Calculated properties

1. Cr8Ta (I4/mmm): DFT (PBEsol) cell volume V 214.0 Å³, number of formula units Z 2, volume per atom 11.89 Å³
2. O3Tc (No. 221): PET-MAD-S 1.6 (machine-learned potential) cell volume V 52.00 Å³, number of formula units Z 1, volume per atom 13.00 Å³
3. Au3Hg2In3Te8 (No. 81): r2SCAN meta-GGA cell volume V 542.6 Å³, number of atoms in the cell 16, volume per atom 33.91 Å³
4. As2KPt2 (No. 139): DFT (PBEsol) cell volume V 220.9 Å³, number of atoms in the cell 10
5. SrMg2Bi2 (P-3m1): DFT-LDA cell volume V 152.0 Å³, number of atoms in the cell 5
6. Ba3NdZn4 (No. 123): SevenNet-0 (machine-learned potential) cell volume V (8 atoms) 255.0 Å³, volume per atom 31.88 Å³
7. Pb2SSe (No. 166): SevenNet-0 (machine-learned potential) cell volume V (hexagonal axes) 342.9 Å³, number of formula units Z 3, volume per atom 28.57 Å³
8. Ag2S (No. 224): WC cell volume V (Z = 2) 154.9 Å³
9. O12Sr4Ti3Zr (No. 229): rigid-ion Morse (force field) cell volume V 505.1 Å³, number of formula units Z 2
10. ScAlSi (I4/mmm): r2SCAN meta-GGA cell volume V 206.6 Å³, number of formula units Z 4, volume per atom 17.21 Å³
11. DyI3O9 (No. 14): r2SCAN meta-GGA cell volume V 796.1 Å³, number of atoms in the cell 52, volume per atom 15.31 Å³
12. Ga2SSe (No. 160): r²SCAN+rVV10 cell volume V (hexagonal axes) 276.5 Å³, number of formula units Z 3
13. AgAl3As2Te2 (No. 115): PET-OMAD-S (machine-learned potential) cell volume V (8 atoms) 210.0 Å³
14. H6RhY (No. 166): PET-OMAD-S (machine-learned potential) cell volume V (hexagonal axes, Z = 3) 189.0 Å³, volume per atom 7.875 Å³
15. Ta3W2Nb (Cmm2): r2SCAN meta-GGA cell volume V (12 atoms) 206.7 Å³
16. Au4Sb (No. 74): r2SCAN meta-GGA cell volume V 388.0 Å³, number of atoms in the cell 20
17. S3SeTe2Y4 (No. 5): DFT (PBEsol) cell volume V 591.5 Å³, number of formula units Z 2
18. PtAg (Fd-3m): r2SCAN meta-GGA cell volume V 511.6 Å³, number of atoms in the cell 32
19. Cs2F5OP (No. 107): r2SCAN meta-GGA (remark: doubtful: two programs disagree under PBEsol) cell volume V 352.5 Å³, number of formula units Z 2
20. Al3As2P (No. 156): DFT (PBEsol) cell volume V (Z = 1) 132.4 Å³
21. InGaAs2 (P3m1): DFT-LDA cell volume V 99.07 Å³, number of formula units Z 1, volume per atom 24.77 Å³
22. BeCo2Zr (No. 225): DFT (PBE) cell volume V (Z = 4) 201.0 Å³
23. CsCl-type ZnZr: DFT (PBEsol) cell volume V (Z = 1) 35.78 Å³, volume per atom 17.89 Å³
24. CrN2Nb (No. 187): r2SCAN meta-GGA cell volume V (4 atoms) 38.50 Å³, volume per atom 9.626 Å³
25. CaMg2WN4 (Pmn21): r2SCAN meta-GGA cell volume V 224.5 Å³, number of formula units Z 2
26. Li2Nb2SSe3 (No. 156): MS2 cell volume V 139.5 Å³, number of atoms in the cell 8
27. Hg2GeTe2Se2 (C2): r²SCAN+rVV10 cell volume V 415.0 Å³, number of formula units Z 2
28. LiNbO6W (No. 113): DFT (PBEsol) cell volume V (18 atoms) 203.4 Å³
29. cristobalite-type BPO4 (I-4): DFT-LDA cell volume V 123.0 Å³, number of atoms in the cell 12
30. 2H-Si0.5Ge0.5: DFT (PBE) cell volume V (4 atoms) 88.29 Å³, volume per atom 22.07 Å³
31. CCoCr2 (No. 62): MACE-MPA-0 (machine-learned potential) cell volume V (16 atoms) 148.4 Å³, volume per atom 9.275 Å³
32. FePd (No. 166): DFT (PBE) cell volume V (hexagonal axes) 83.66 Å³, number of atoms in the cell 6